half-Heusler VRuSb, valence-band holes by HSE06 + spin-orbit coupling → 900 K Seebeck coefficient when doped to 1e+19 carriers per cubic centimeter 570 uV/K, 900 K Seebeck coefficient when doped to 1e+20 carriers per cubic centimeter 384 uV/K, 900 K Seebeck coefficient when doped to 1e+21 carriers per cubic centimeter 200 uV/K
BaIrIn4 (Pmma), conduction electrons by HSE06 + spin-orbit coupling → 900 K Seebeck coefficient when doped to 1e+18 carriers per cubic centimeter 13 uV/K, 900 K Seebeck coefficient when doped to 1e+19 carriers per cubic centimeter 13 uV/K, 900 K Seebeck coefficient when doped to 1e+20 carriers per cubic centimeter 13 uV/K, 900 K Seebeck coefficient when doped to 1e+21 carriers per cubic centimeter 14 uV/K
Li2In2SiS6 (Cc), electrons by r²SCAN + spin-orbit coupling → 900 K Seebeck coefficient when doped to 1e+18 carriers per cubic centimeter -534 uV/K, 900 K Seebeck coefficient when doped to 1e+19 carriers per cubic centimeter -338 uV/K, 900 K Seebeck coefficient when doped to 1e+20 carriers per cubic centimeter -157 uV/K
GaH2(BH4) (C2/c), conduction electrons by HSE06 + spin-orbit coupling → 900 K Seebeck coefficient when doped to 1e+18 carriers per cubic centimeter -696 uV/K, 900 K Seebeck coefficient when doped to 1e+19 carriers per cubic centimeter -498 uV/K, 900 K Seebeck coefficient when doped to 1e+20 carriers per cubic centimeter -304 uV/K, 900 K Seebeck coefficient when doped to 1e+21 carriers per cubic centimeter -127 uV/K
Zr2NiAs2 (P63/mmc), conduction electrons by r²SCAN + spin-orbit coupling (remark: The undoped crystal's own electrons and holes change the coefficient by 10 μV/K or more up to 10²¹ per cm³ at 300 K, up to 10²¹ at 600 K and up to 10²¹ at 900 K, and the second set's often at heavier doping and lower temperature too. Those values hang on the overlap, and on giving electrons and holes the same relaxation time. r2SCAN can close a real gap. HSE06 gives these bands no gap) → 900 K Seebeck coefficient when doped to 1e+18 carriers per cubic centimeter -37 uV/K, 900 K Seebeck coefficient when doped to 1e+19 carriers per cubic centimeter -38 uV/K, 900 K Seebeck coefficient when doped to 1e+20 carriers per cubic centimeter -39 uV/K, 900 K Seebeck coefficient when doped to 1e+21 carriers per cubic centimeter -49 uV/K
SrAl2O4 (C2), electrons by r²SCAN + spin-orbit coupling → 900 K Seebeck coefficient when doped to 1e+18 carriers per cubic centimeter -531 uV/K, 900 K Seebeck coefficient when doped to 1e+19 carriers per cubic centimeter -335 uV/K, 900 K Seebeck coefficient when doped to 1e+20 carriers per cubic centimeter -154 uV/K
CaMg2(SO4)3 (P63/m), conduction electrons by HSE06 + spin-orbit coupling → 900 K Seebeck coefficient when doped to 1e+18 carriers per cubic centimeter -577 uV/K, 900 K Seebeck coefficient when doped to 1e+19 carriers per cubic centimeter -380 uV/K, 900 K Seebeck coefficient when doped to 1e+20 carriers per cubic centimeter -191 uV/K, 900 K Seebeck coefficient when doped to 1e+21 carriers per cubic centimeter -46 uV/K
Sr3(BO3)P (P63/mmc), valence-band holes by HSE06 + spin-orbit coupling → 900 K Seebeck coefficient when doped to 1e+18 carriers per cubic centimeter 762 uV/K, 900 K Seebeck coefficient when doped to 1e+19 carriers per cubic centimeter 563 uV/K, 900 K Seebeck coefficient when doped to 1e+20 carriers per cubic centimeter 364 uV/K, 900 K Seebeck coefficient when doped to 1e+21 carriers per cubic centimeter 164 uV/K
In(NH3)(NH2)F2 (P21/c), electrons by HSE06 + spin-orbit coupling → 900 K Seebeck coefficient when doped to 1e+18 carriers per cubic centimeter -534 uV/K, 900 K Seebeck coefficient when doped to 1e+19 carriers per cubic centimeter -337 uV/K, 900 K Seebeck coefficient when doped to 1e+20 carriers per cubic centimeter -155 uV/K
Sc2TiO5 (Cmc21), electrons by HSE06 + spin-orbit coupling → 900 K Seebeck coefficient when doped to 1e+18 carriers per cubic centimeter -811 uV/K, 900 K Seebeck coefficient when doped to 1e+19 carriers per cubic centimeter -612 uV/K, 900 K Seebeck coefficient when doped to 1e+20 carriers per cubic centimeter -414 uV/K, 900 K Seebeck coefficient when doped to 1e+21 carriers per cubic centimeter -216 uV/K
TlAlMo2O8 (P-3m1), electrons by r²SCAN + spin-orbit coupling → 900 K Seebeck coefficient when doped to 1e+18 carriers per cubic centimeter -844 uV/K, 900 K Seebeck coefficient when doped to 1e+19 carriers per cubic centimeter -646 uV/K, 900 K Seebeck coefficient when doped to 1e+20 carriers per cubic centimeter -447 uV/K, 900 K Seebeck coefficient when doped to 1e+21 carriers per cubic centimeter -247 uV/K
Rb2Ba3Cu2Sb2S10 (C2/m), valence-band holes by r²SCAN + spin-orbit coupling (remark: The undoped crystal's own electrons and holes change the coefficient by 10 μV/K or more up to 10¹⁸ per cm³ at 900 K, and the second set's often at heavier doping and lower temperature too. Those values hang on the gap, and on giving electrons and holes the same relaxation time. r2SCAN usually makes a gap too narrow) → 900 K Seebeck coefficient when doped to 1e+18 carriers per cubic centimeter 727 uV/K, 900 K Seebeck coefficient when doped to 1e+19 carriers per cubic centimeter 542 uV/K, 900 K Seebeck coefficient when doped to 1e+20 carriers per cubic centimeter 343 uV/K, 900 K Seebeck coefficient when doped to 1e+21 carriers per cubic centimeter 143 uV/K
Ba4Zr3TiO12 (I4mm), conduction electrons by r²SCAN + spin-orbit coupling → 900 K Seebeck coefficient when doped to 1e+18 carriers per cubic centimeter -741 uV/K, 900 K Seebeck coefficient when doped to 1e+19 carriers per cubic centimeter -543 uV/K, 900 K Seebeck coefficient when doped to 1e+20 carriers per cubic centimeter -346 uV/K, 900 K Seebeck coefficient when doped to 1e+21 carriers per cubic centimeter -162 uV/K
BaZn2(BO3)2 (P212121), conduction electrons by r²SCAN + spin-orbit coupling → 900 K Seebeck coefficient when doped to 1e+18 carriers per cubic centimeter -543 uV/K, 900 K Seebeck coefficient when doped to 1e+19 carriers per cubic centimeter -346 uV/K, 900 K Seebeck coefficient when doped to 1e+20 carriers per cubic centimeter -163 uV/K
CaS2O7 (P-1), conduction electrons by r²SCAN + spin-orbit coupling → 900 K Seebeck coefficient when doped to 1e+18 carriers per cubic centimeter -586 uV/K, 900 K Seebeck coefficient when doped to 1e+19 carriers per cubic centimeter -388 uV/K, 900 K Seebeck coefficient when doped to 1e+20 carriers per cubic centimeter -199 uV/K, 900 K Seebeck coefficient when doped to 1e+21 carriers per cubic centimeter -47 uV/K
LiSr2Si3 (Fddd), conduction electrons by r²SCAN + spin-orbit coupling (remark: The undoped crystal's own electrons and holes change the coefficient by 10 μV/K or more up to 10²⁰ per cm³ at 300 K, up to 10²⁰ at 600 K and up to 10²¹ at 900 K, and the second set's often at heavier doping and lower temperature too. Those values, of which some even have their sign reversed, hang on the gap, and on giving electrons and holes the same relaxation time. r2SCAN usually makes a gap too narrow. HSE06 gives these bands no gap) → 900 K Seebeck coefficient when doped to 1e+18 carriers per cubic centimeter -46 uV/K, 900 K Seebeck coefficient when doped to 1e+19 carriers per cubic centimeter -49 uV/K, 900 K Seebeck coefficient when doped to 1e+20 carriers per cubic centimeter -71 uV/K, 900 K Seebeck coefficient when doped to 1e+21 carriers per cubic centimeter -131 uV/K
Li4SrN2 (I41/amd), holes by r²SCAN + spin-orbit coupling (remark: The undoped crystal's own electrons and holes change the coefficient by 10 μV/K or more up to 10¹⁸ per cm³ at 900 K, and the second set's often at heavier doping and lower temperature too. Those values hang on the gap, and on giving electrons and holes the same relaxation time. r2SCAN usually makes a gap too narrow. HSE06 gives these bands a gap of 1.83 eV) → 900 K Seebeck coefficient when doped to 1e+18 carriers per cubic centimeter 730 uV/K, 900 K Seebeck coefficient when doped to 1e+19 carriers per cubic centimeter 632 uV/K, 900 K Seebeck coefficient when doped to 1e+20 carriers per cubic centimeter 435 uV/K, 900 K Seebeck coefficient when doped to 1e+21 carriers per cubic centimeter 241 uV/K
BaPdF4 (I4/mcm), valence-band holes by r²SCAN + spin-orbit coupling (remark: The undoped crystal's own electrons and holes change the coefficient by 10 μV/K or more up to 10¹⁸ per cm³ at 900 K, and the second set's often at heavier doping and lower temperature too. Those values hang on the gap, and on giving electrons and holes the same relaxation time. r2SCAN usually makes a gap too narrow. HSE06 gives these bands a gap of 3.75 eV; The holes are so heavy that they may hop rather than move in bands, which the calculation assumes) → 900 K Seebeck coefficient when doped to 1e+18 carriers per cubic centimeter 838 uV/K, 900 K Seebeck coefficient when doped to 1e+19 carriers per cubic centimeter 653 uV/K, 900 K Seebeck coefficient when doped to 1e+20 carriers per cubic centimeter 454 uV/K, 900 K Seebeck coefficient when doped to 1e+21 carriers per cubic centimeter 253 uV/K
SiSeS (Ima2), electrons by r²SCAN + spin-orbit coupling → 900 K Seebeck coefficient when doped to 1e+18 carriers per cubic centimeter -656 uV/K, 900 K Seebeck coefficient when doped to 1e+19 carriers per cubic centimeter -458 uV/K, 900 K Seebeck coefficient when doped to 1e+20 carriers per cubic centimeter -263 uV/K, 900 K Seebeck coefficient when doped to 1e+21 carriers per cubic centimeter -103 uV/K
BaBi2Se4 (Cmcm), conduction electrons by HSE06 + spin-orbit coupling → 900 K Seebeck coefficient when doped to 1e+18 carriers per cubic centimeter -166 uV/K, 900 K Seebeck coefficient when doped to 1e+19 carriers per cubic centimeter -204 uV/K, 900 K Seebeck coefficient when doped to 1e+20 carriers per cubic centimeter -108 uV/K
beta-MoSi2 (P6222), valence-band holes by r²SCAN + spin-orbit coupling (remark: The undoped crystal's own electrons and holes change the coefficient by 10 μV/K or more up to 10¹⁹ per cm³ at 300 K, up to 10²⁰ at 600 K and up to 10²⁰ at 900 K, and the second set's often at heavier doping and lower temperature too. Those values hang on the gap, and on giving electrons and holes the same relaxation time. HSE06 gives these bands a gap of 0.54 eV) → 900 K Seebeck coefficient when doped to 1e+18 carriers per cubic centimeter 33 uV/K, 900 K Seebeck coefficient when doped to 1e+19 carriers per cubic centimeter 52 uV/K, 900 K Seebeck coefficient when doped to 1e+20 carriers per cubic centimeter 165 uV/K, 900 K Seebeck coefficient when doped to 1e+21 carriers per cubic centimeter 115 uV/K
YRhTe (F-43m), electrons by r²SCAN + spin-orbit coupling (remark: The undoped crystal's own electrons and holes change the coefficient by 10 μV/K or more up to 10¹⁸ per cm³ at 600 K and up to 10¹⁹ at 900 K, and the second set's often at heavier doping and lower temperature too. Those values hang on the gap, and on giving electrons and holes the same relaxation time. r2SCAN usually makes a gap too narrow. HSE06 gives these bands a gap of 0.79 eV) → 900 K Seebeck coefficient when doped to 1e+18 carriers per cubic centimeter -114 uV/K, 900 K Seebeck coefficient when doped to 1e+19 carriers per cubic centimeter -417 uV/K, 900 K Seebeck coefficient when doped to 1e+20 carriers per cubic centimeter -280 uV/K, 900 K Seebeck coefficient when doped to 1e+21 carriers per cubic centimeter -135 uV/K
Sr3CaHf4O12 (Pm), conduction electrons by HSE06 + spin-orbit coupling → 900 K Seebeck coefficient when doped to 1e+18 carriers per cubic centimeter -662 uV/K, 900 K Seebeck coefficient when doped to 1e+19 carriers per cubic centimeter -465 uV/K, 900 K Seebeck coefficient when doped to 1e+20 carriers per cubic centimeter -277 uV/K, 900 K Seebeck coefficient when doped to 1e+21 carriers per cubic centimeter -128 uV/K
K2PdC2 (P-3m1), conduction electrons by HSE06 + spin-orbit coupling → 900 K Seebeck coefficient when doped to 1e+18 carriers per cubic centimeter -640 uV/K, 900 K Seebeck coefficient when doped to 1e+19 carriers per cubic centimeter -442 uV/K, 900 K Seebeck coefficient when doped to 1e+20 carriers per cubic centimeter -249 uV/K, 900 K Seebeck coefficient when doped to 1e+21 carriers per cubic centimeter -88 uV/K